Computed values

PBEsol+DMFT at 600 K with a fixed double counting run on Nb8Fe7IrSb8 (Imm2) finished: magnetic-ion contribution to the states at the poorer edge of the DMFT gap (0 if there is no gap or a wide band sets it) = 0.00 %
PBEsol+DMFT at 600 K run on dicalcium manganate (I4/mmm) finished: magnetic-ion contribution to the states at the poorer edge of the DMFT gap (0 if there is no gap or a wide band sets it) = 62 %
r2SCAN+DMFT at 600 K with a fixed double counting run on Cr3Si-type Nb3Si finished: magnetic-ion contribution to the states at the poorer edge of the DMFT gap (0 if there is no gap or a wide band sets it) = 0.00 %
r2SCAN+DMFT at 600 K run on fresnoite-type K2V3O8 finished: magnetic-ion contribution to the states at the poorer edge of the DMFT gap (0 if there is no gap or a wide band sets it) = 15 %
PBEsol+DMFT at 600 K with a fixed double counting run on Ti3Cr3GaGe2 (P-62m), double counting: fixed, bands: pbesol, kelvin: 600 finished: magnetic-ion contribution to the states at the poorer edge of the DMFT gap (0 if there is no gap or a wide band sets it) = 0.00 %
PBEsol+DMFT at 600 K with U = 7.4 eV, J = 0.92 eV and a fixed double counting run on Fe4GaAl3 (Im-3m), u: 7.4, j: 0.92, double counting: fixed, bands: pbesol, kelvin: 600 finished: magnetic-ion contribution to the states at the poorer edge of the DMFT gap (0 if there is no gap or a wide band sets it) = 0.00 %